Simulation summary

At the r2SCAN level, intermetallic Nb<sub>4</sub>W<sub>2</sub>CoAl [No. 166] (remark: another spin order may be lower) shows a total magnetic moment of 1.68 μB/formula unit.
At the HSEsol level, Sr<sub>3</sub>SbBr<sub>3</sub> [No. 167] shows a total magnetic moment of 0.00 μB/formula unit.
At the r2SCAN level, Li5Mn2CuP4 [I-4] shows a total magnetic moment of 8.00 μB/formula unit.
At the r2SCAN+rVV10 level, SrPbS2 [P4/mmm] shows a total magnetic moment of 0.00 μB/formula unit.
At the rVV10 level, GdScS3 [Pnma] (remark: in its own antiferromagnetic order) shows a total magnetic moment of 0.00 μB/formula unit.